{"formula": "LaCo2Zn5", "sg": "Immm", "xc": "r²SCAN", "mean Bader effective charge Q_B of La [e]": 1.43, "mean Bader effective charge Q_B of Co [e]": -0.48, "mean Bader effective charge Q_B of Zn [e]": -0.09}
{"formula": "TaMn", "sg": "Pm-3m", "xc": "GGA-PBEsol", "B_0 [GPa]": 260}
{"formula": "ordered Mg0.75Hg0.25S", "sg": "P-43m", "case": "native sulfur interstitial, Δμ at the growth limit of lowest defect ΔH_f", "xc": "r²SCAN with HSE06 band edges", "remark": "further charges may be stable", "E_f(q = +4, E_F = E_VBM) [eV]": 0.52, "E_f(q = +3, E_F = E_VBM) [eV]": 0.27, "E_f(q = +2, E_F = E_VBM) [eV]": -0.11, "E_f(q = +1, E_F = E_VBM) [eV]": 0.70, "E_f(q = 0, E_F = E_VBM) [eV]": 1.45, "E_f(q = -2, E_F = E_VBM) [eV]": 7.45}
{"formula": "Na2RuNbO6", "sg": "P2_1/c", "xc": "r²SCAN", "Ru 4d partial density of states at the Fermi level per eV per Ru atom": 0.11, "Nb 4d partial density of states at the Fermi level per eV per Nb atom": 0.010, "O 2p partial density of states at the Fermi level per eV per O atom": 0.025}
{"formula": "Rb8Co3O8", "sg": "C2/m", "xc": "r²SCAN+U", "n(Rb 4p) per atom summed over filled states": 6.0, "centre of gravity of the occupied Rb 4p states with respect to the top of the valence band [eV]": -10.49, "n(Co 3d) per atom summed over filled states": 7.0, "centre of gravity of the occupied Co 3d states with respect to the top of the valence band [eV]": -4.29, "n(O 2p) per atom summed over filled states": 5.2, "centre of gravity of the occupied O 2p states with respect to the top of the valence band [eV]": -1.94}
{"formula": "Y2Ir2In", "sg": "P4/mbm", "case": "start: r²SCAN", "xc": "G0W0@r²SCAN", "G0W0 quasiparticle lifetime of electrons 2 eV above the Fermi level [fs]": 5.8, "electron IMFP at 2 eV (G0W0) [nm]": 2.8, "quasihole lifetime at 2 eV from one-shot GW [fs]": 5.3, "G0W0 hole inelastic mean free path at 2 eV [nm]": 1.1, "electron IMFP at 5 eV (G0W0) [nm]": 0.6}
{"formula": "CuInZrSe3", "sg": "Cmcm", "xc": "r²SCAN+SOC", "remark": "The undoped crystal's own electrons and holes change the coefficient by 10 μV/K or more up to 10¹⁹ per cm³ at 600 K and up to 10²⁰ at 900 K, and the second set's often at heavier doping and lower temperature too. Those values hang on the gap, and on giving electrons and holes the same relaxation time. r2SCAN usually makes a gap too narrow. HSE06 gives these bands a gap of 0.78 eV", "undoped c-axis Seebeck coefficient at 300 K [μV K⁻¹]": 489, "undoped c-axis Seebeck coefficient at 600 K [μV K⁻¹]": 374, "undoped c-axis Seebeck coefficient at 900 K [μV K⁻¹]": 303}
{"formula": "HfNb9C2P7SBr", "sg": "R3m", "xc": "r²SCAN+D4", "exfoliation energy E_exf (dispersion term omitted) [meV/Å^2]": 15.9}
{"formula": "TlPt2S3", "sg": "P-3m1", "case": "electrons", "xc": "r²SCAN+SOC", "remark": "The undoped crystal's own electrons and holes change the coefficient by 10 μV/K or more up to 10¹⁸ per cm³ at 900 K, and the second set's often at heavier doping and lower temperature too. Those values hang on the gap, and on giving electrons and holes the same relaxation time. r2SCAN usually makes a gap too narrow. HSE06 gives these bands a gap of 1.51 eV", "absolute Seebeck coefficient S(T = 300 K) at doping level N = 1e+18 cm⁻³ [μV K⁻¹]": -600, "absolute Seebeck coefficient S(T = 300 K) at doping level N = 1e+19 cm⁻³ [μV K⁻¹]": -403, "absolute Seebeck coefficient S(T = 300 K) at doping level N = 1e+20 cm⁻³ [μV K⁻¹]": -216, "absolute Seebeck coefficient S(T = 300 K) at doping level N = 1e+21 cm⁻³ [μV K⁻¹]": -72}
{"formula": "ordered Cd0.15Zn0.85O", "sg": "Pmm2", "xc": "PBE0", "formation enthalpy [eV atom⁻¹]": -1.45}
{"formula": "BaGa4Sb2O12", "sg": "I4/m", "xc": "r²SCAN+SOC", "SOC-induced valence-band spin splitting [meV]": 0.00, "k-linear spin-splitting coefficient of the valence band [eV Å]": 0.00, "spin-splitting energy ΔE (CB) [meV]": 0.00, "conduction band spin splitting parameter α_c [eV Å]": 0.00}
{"formula": "Ag3TaTe2Se2", "sg": "Cmm2", "xc": "r²SCAN+rVV10", "elastic tensor component C44 [GPa]": 7.4, "elastic tensor component C55 [GPa]": 5.8, "elastic tensor component C66 [GPa]": 16.5}
{"formula": "BaPd2P2", "sg": "P4/mmm", "xc": "r²SCAN", "V/N [A^3/atom]": 20.9}
{"formula": "B3C26N3", "sg": "R3m", "case": "(11-20) surface", "xc": "r²SCAN+D4", "surface formation energy [J m⁻²]": 4.97}
{"formula": "Tl4HoTm3S8", "sg": "R-3m", "xc": "r²SCAN+rVV10", "CBM effective mass [m_0]": 0.85}
{"formula": "HfSb", "sg": "P2_13", "xc": "HISS", "calculated VBM–CBM gap [eV]": 0.00}
{"formula": "CdS (110) [F-43m]/InAs (110) [F-43m] interface", "xc": "r²SCAN+rVV10", "separation work [J m⁻²]": 1.20, "closest atomic contact across the interface [Å]": 2.56, "interfacial dipole shift [eV]": 0.25}
{"formula": "SnSe (010) [Cmcm]/CdSe (10-10) [P6_3mc] interface", "xc": "r²SCAN+rVV10", "separation work [J m⁻²]": 0.348, "minimum distance across the interface d_min [Å]": 2.99, "interface dipole potential step ΔV [eV]": -0.502}
{"formula": "Ag2CuPSe4", "sg": "I-4", "case": "free carriers (electrons)", "xc": "HSE06+SOC", "absolute Seebeck coefficient S(T = 600 K) at doping level N = 1e+18 cm⁻³ [μV K⁻¹]": -337, "absolute Seebeck coefficient S(T = 600 K) at doping level N = 1e+19 cm⁻³ [μV K⁻¹]": -159, "absolute Seebeck coefficient S(T = 600 K) at doping level N = 1e+20 cm⁻³ [μV K⁻¹]": -76}
{"formula": "CdHg3Se2STe", "sg": "Cm", "xc": "GGA-PBEsol", "Hill-averaged shear modulus G_H [GPa]": 13.77, "Hill-averaged Young's modulus [GPa]": 37.84, "largest normal-mode wavenumber at the simulation cell's Brillouin-zone center [1/cm]": 245.7, "enthalpy of mixing ΔH_mix from the R3m end members CdHg3Se3Te and CdHg3S3Te [meV/atom]": 1.960, "Poisson's ratio ν_H in the Hill approximation": 0.374, "polycrystalline P-wave velocity [km s⁻¹]": 3.050}
{"formula": "PdSeS", "sg": "P212121", "xc": "r²SCAN+rVV10", "intralayer electron effective mass [m_0]": 0.37, "n-type DOS effective mass [m_0]": 1.2, "effective density of states in the conduction band at 300 K [cm⁻³]": 3.3e+19, "energy offset of the second conduction band from the first [eV]": 0.00, "hole mass [m_0]": 0.66, "in-plane m_h* [m_0]": 1.9}
{"formula": "CuAl2S4", "sg": "Fd-3m", "xc": "r²SCAN", "optical reflectivity R at 450 nm [%]": 13, "optical reflectivity R at 550 nm [%]": 7, "optical reflectivity R at 633 nm [%]": 4, "optical reflectivity R at 650 nm [%]": 3}
{"formula": "Cu2GaTe2S", "sg": "Cc", "xc": "r²SCAN", "formation enthalpy [eV atom⁻¹]": -0.35}
{"formula": "Ti4Pt5Al", "sg": "P4/mmm", "xc": "r²SCAN", "density of states at the Fermi level with spin-orbit coupling [per eV per atom]": 0.75, "cohesive energy E_c including the spin-orbit interaction [eV atom⁻¹]": 5.70}
{"formula": "Li2HfBr6", "sg": "P-31m", "xc": "DFT-LDA", "B_0 [GPa]": 23}
{"formula": "BaAl2SnS6", "sg": "C2/c", "xc": "r²SCAN+rVV10", "n(Ba 5p) per atom summed over filled states": 6.0, "centre of gravity of the occupied Ba 5p states with respect to the top of the valence band [eV]": -11.20, "n(Al 3p) per atom summed over filled states": 1.6, "n(Sn 5s) per atom summed over filled states": 1.2, "centre of gravity of the occupied Sn 5s states with respect to the top of the valence band [eV]": -7.72, "n(Sn 5p) per atom summed over filled states": 1.9}
{"formula": "Li4AgF5", "sg": "R-3m", "xc": "r²SCAN", "r²SCAN fraction of the positive part of CTE(300 K) compensated by modes with γ_i < 0 [%]": 0.00}
{"formula": "Hf6VAs2", "sg": "P31m", "case": "substitutional tantalum impurity at the hafnium site (12-fold site), substituted fraction x = 1/18", "xc": "OFR2", "density of states within about 0.4 eV of the Fermi energy [states/eV per atom]": 0.746}
{"formula": "LaVO4", "sg": "I4_1/a", "xc": "r²SCAN+U", "modulus of elasticity in shear [GPa]": 48, "Young's modulus [GPa]": 129}
{"formula": "ScPdNiGa", "sg": "F-43m", "case": "substitutional hafnium impurity at the scandium site, substituted fraction x = 1/8", "xc": "r²SCAN", "substitutional energy [eV]": 0.30}
{"formula": "InAl3PSb3", "sg": "R3m", "xc": "GGA-PBEsol", "min. optical phonon freq. at Γ (imag. as negative) [1/cm]": 38.83}
{"formula": "SrAu5In", "sg": "I-4m2", "xc": "r²SCAN", "modulus of elasticity in shear [GPa]": 20.5, "Young's modulus [GPa]": 57.5, "transverse contraction ratio": 0.40, "density ρ [g/cm3]": 13.6, "inverse volume compressibility [GPa]": 97.9, "Ranganathan–Ostoja-Starzewski anisotropy index": 1.3}